Computed values

Compound & Space group & Theory & Result \\
\hline
tetragonal BiEuCa & I4/mmm & HSE06 hybrid DFT & calculated least direct gap 0.69 eV \\
orthorhombic GaInP2S8 & P222 & HSE06 hybrid DFT & calculated least direct gap 3.64 eV; calculated band gap with spin-orbit coupling 3.64 eV \\